Calculated properties

[r2SCAN+rVV10] Sb2OSeS (space group C2/m, no. 12): m_e* along a = 0.13 m₀, effective electron mass in the b direction = 2.0 m₀, effective electron mass along c* = 2.9 m₀
[r2SCAN+rVV10] Cs3HClF (space group P2_1/m, no. 11): effective electron mass in the b direction = 1.8 m₀, effective mass of electrons at an angle of 4° to the crystallographic a axis = 3.2 m₀, electron effective mass at 4° from the normal to the ab plane = 12 m₀
[r²SCAN] Rb2LiGa3F12 (space group R-3m, no. 166): in-plane (ab) electron effective mass = 0.56 m₀, electron effective mass along c = 0.60 m₀
[r²SCAN] ZnMoO4 (space group P2/c, no. 13): effective electron mass in the b direction = 0.93 m₀, electron mass in a direction 32° away from the perpendicular to the b–c plane = 1.4 m₀, m_e* at 32° from c = 2.3 m₀
[r2SCAN+rVV10] Cs2SiOS2 (space group P-1, no. 2): conduction-band effective mass at 13° from [1−1−1] = 0.38 m₀, effective mass of electrons at an angle of 11° to the crystallographic a axis = 0.48 m₀, conduction-band effective mass at 19° from [11−1] = 0.51 m₀
[r²SCAN] Li4PdSbO6 (space group C2, no. 5): effective mass of electrons at an angle of 10° to the crystallographic a axis = 2.8 m₀, electron effective mass at 10° from the normal to the ab plane = 5.2 m₀, effective electron mass in the b direction = 5.7 m₀
[r²SCAN] ZnZr2F11 (space group C2/c, no. 15): effective mass of electrons at an angle of 2° to the crystallographic a axis = 30 m₀
[r2SCAN+rVV10] C2H4O2 (space group Pna2_1, no. 33): electron effective mass along c = 7.3 m₀, effective electron mass in the b direction = 8.9 m₀, m_e* along a = 18 m₀
[r2SCAN+rVV10] BaAgAsSe3 (space group C2/m, no. 12): effective electron mass in the b direction = 0.32 m₀, electron effective mass along [101] = 0.60 m₀, conduction-band effective mass at 13° from [10−1] = 1.2 m₀
[r2SCAN+rVV10] C12H10Cl2HgN4 (space group P-1, no. 2): effective mass of electrons at an angle of 2° to the crystallographic a axis = 2.8 m₀, m_e* at 9° from c = 5.4 m₀
[r²SCAN] LiAlSe2 (space group Pna2_1, no. 33): electron effective mass along c = 0.27 m₀, effective electron mass in the b direction = 0.32 m₀, m_e* along a = 0.34 m₀
[r²SCAN] KPN2 (space group I-42d, no. 122): in-plane (ab) electron effective mass = 1.7 m₀, electron effective mass along c = 0.87 m₀